DFT results

According to AMSET without the carriers' screening of phonons (r2SCAN's bands fitted to HSE06's, with spin-orbit coupling), Cu$_2$TiSe$_3$ (space group C222) (temperature: 600, bands: hse06, carriers: holes, doping: 19) has a S (AMSET, p = 10¹⁹ cm⁻³, T = 600 K) of 543 μV/K, a maximum p-type power factor at 600 K from AMSET of 10.2 μW/(cm K²), a maximum p-type power factor along the best axis at 600 K from AMSET of 18.2 μW/(cm K²), a ratio of the maximum p-type power factor along the best axis to the worst-axis power factor at the same carrier concentration (AMSET, 600 K) of 2.9 and a dimensionless figure of merit at 600 K, optimized over hole concentration, for an assumed phonon thermal conductivity of 0.46. At the AMSET without the carriers' screening of phonons (r2SCAN's bands fitted to HSE06's, with spin-orbit coupling) level, Rb2LiSb (space group P63/mmc) (temperature: 600, bands: hse06, carriers: holes, doping: 19) shows a S (AMSET, p = 10¹⁹ cm⁻³, T = 600 K) of 366 μV/K, a maximum p-type power factor at 600 K from AMSET of 2.4 μW/(cm K²), a maximum p-type power factor along the best axis at 600 K from AMSET of 3.1 μW/(cm K²), a ratio of the maximum p-type power factor along the best axis to the worst-axis power factor at the same carrier concentration (AMSET, 600 K) of 3.5 and a dimensionless figure of merit at 600 K, optimized over hole concentration, for an assumed phonon thermal conductivity of 0.13.